Calculations on Ca4MgAl2Si3O14 (space group #1) with r2SCAN meta-GGA yield a Kurtz–Perry effective second-harmonic generation coefficient dKP of 0.28 pm/V, a maximum SHG coefficient d for parallel pump and harmonic polarizations of 0.50 pm/V and a Miller's ratio of 0.050 pm/V.
Calculations on sodium yttrium orthosilicate (space group #62) with r2SCAN meta-GGA yield a Kurtz–Perry effective second-harmonic generation coefficient dKP of 0.00 pm/V and a maximum SHG coefficient d for parallel pump and harmonic polarizations of 0.00 pm/V.
Calculations on Ca2ZnAsP (space group #36) with r2SCAN meta-GGA yield a Kurtz–Perry effective second-harmonic generation coefficient dKP of 10.2 pm/V, a maximum SHG coefficient d for parallel pump and harmonic polarizations of 20.4 pm/V and a Miller's ratio of 0.022 pm/V.
With r2SCAN meta-GGA, we obtain for BiTa7O19 (space group #182) a Kurtz–Perry effective second-harmonic generation coefficient dKP of 0.00 pm/V and a maximum SHG coefficient d for parallel pump and harmonic polarizations of 0.00 pm/V.
With r2SCAN meta-GGA, we obtain for HgAsP (space group P3m1) a Kurtz–Perry effective second-harmonic generation coefficient dKP of 43.8 pm/V, a maximum SHG coefficient d for parallel pump and harmonic polarizations of 68.1 pm/V and a Miller's ratio of 0.022 pm/V.
With r2SCAN meta-GGA, we obtain for BaCaMgSbP (space group #36) a Kurtz–Perry effective second-harmonic generation coefficient dKP of 14.3 pm/V, a maximum SHG coefficient d for parallel pump and harmonic polarizations of 34.5 pm/V and a Miller's ratio of 0.038 pm/V.
With r2SCAN meta-GGA, we obtain for SrAu2GeSe2S2 (space group #5) a Kurtz–Perry effective second-harmonic generation coefficient dKP of 14.8 pm/V, a maximum SHG coefficient d for parallel pump and harmonic polarizations of 23.6 pm/V and a Miller's ratio of 0.078 pm/V.
Calculations on BiVO4 (space group C2) with r2SCAN meta-GGA yield a Kurtz–Perry effective second-harmonic generation coefficient dKP of 6.42 pm/V, a maximum SHG coefficient d for parallel pump and harmonic polarizations of 11.0 pm/V and a Miller's ratio of 0.147 pm/V.